HfTiBr6Cl2 (space group P2)
functional: PBE+D3(BJ)
unit-cell volume (10 atoms): 297.7 Å³

NaHfS2 (space group R-3m)
functional: r²SCAN
unit-cell volume (hexagonal axes, 12 atoms): 232.0 Å³

Zr3Pt2PdZn3 (space group P-62m)
functional: GGA-PBEsol
unit-cell volume (Z = 1): 152.5 Å³

Zr4In2BO (space group P-3m1)
functional: RPBE
unit-cell volume (Z = 1): 154.4 Å³
volume per atom: 19.30 Å³

AlSb (space group R-3m)
functional: GGA-PBE
unit-cell volume (hexagonal axes, Z = 3): 138.9 Å³

LiBaBi (space group P4/nmm)
functional: r²SCAN+rVV10
unit-cell volume: 193.3 Å³
number of formula units Z: 2

Pb2ZrRuO6 (space group I4mm)
functional: MACE-MPA-0 (machine-learned potential)
unit-cell volume (Z = 2): 277.0 Å³
volume per atom: 13.85 Å³

Hg3SeTe2 (space group P-3m1)
functional: MACE-MPA-0 (machine-learned potential)
unit-cell volume: 167.2 Å³
number of atoms in the cell: 6

Sc5NiTl2Sn (space group Cmcm)
functional: r²SCAN
unit-cell volume: 786.6 Å³
number of atoms in the cell: 36
volume per atom: 21.85 Å³

Tl4MnBiF9 (space group Pmc21)
functional: PBE+U
unit-cell volume (Z = 2): 580.5 Å³

MgCd3Se2TeS (space group Pm)
functional: GGA-PBEsol
unit-cell volume: 224.7 Å³
number of atoms in the cell: 8
volume per atom: 28.09 Å³

AuSCl (space group P21/m)
functional: HSE06+D3
unit-cell volume: 123.5 Å³
number of formula units Z: 2

Cu2AlRhO4 (space group C2/m)
functional: r²SCAN
unit-cell volume: 172.5 Å³
number of formula units Z: 2

Na4CuPoO6 (space group C2/c)
functional: r²SCAN+U
unit-cell volume: 591.8 Å³
number of atoms in the cell: 48
volume per atom: 12.33 Å³

Ge7Si3C4 (space group R3m)
functional: PET-MAD-S 1.6 (machine-learned potential)
unit-cell volume (hexagonal axes): 659.4 Å³
number of formula units Z: 3

Hg2GeSe4 (space group I-4)
functional: PET-OMAD-S (machine-learned potential)
unit-cell volume (Z = 2): 363.5 Å³